With r2SCAN meta-GGA, we obtain for the Mössbauer hyperfine parameters of 197Au in YbNi4Au (space group F-43m) a quadrupole splitting (Au) of 0.00 mm/s.
Calculations on the 197Au Mössbauer spectrum of TiNiAuAl (space group F-43m) with r2SCAN meta-GGA yield a quadrupole splitting (Au) of 0.00 mm/s.